First-principles data

Ca4CdO5 [I4/m] (carriers: electrons) was studied in PBEsol, with the gap widened to HSE06's, where its ion-clamped dielectric constant (E_g increased to the HSE06 value) equals 3.8 and its total (electronic + ionic) dielectric constant with the gap shifted to that of HSE06 equals 16.8.
Within PBEsol, with the gap widened to HSE06's, half-Heusler NaMgP [F-43m] (carriers: holes) is found to have an ion-clamped dielectric constant (E_g increased to the HSE06 value) of 6.3 and a total (electronic + ionic) dielectric constant with the gap shifted to that of HSE06 of 10.8.
LiAlTe2 [I-42d] (carriers: holes) was studied in PBEsol, with the gap widened to HSE06's, where its ion-clamped dielectric constant (E_g increased to the HSE06 value) equals 5.6 and its total (electronic + ionic) dielectric constant with the gap shifted to that of HSE06 equals 7.7.
Within PBEsol, with the gap widened to HSE06's, NaScS2 [R-3m] (carriers: holes) is found to have an ion-clamped dielectric constant (E_g increased to the HSE06 value) of 5.3 and a total (electronic + ionic) dielectric constant with the gap shifted to that of HSE06 of 16.7.